When NpMo2O6 (P42/mnm) is calculated with r²SCAN+U, the cell volume V (Z = 2) is 229.7 Å³ and the volume per atom is 12.76 Å³.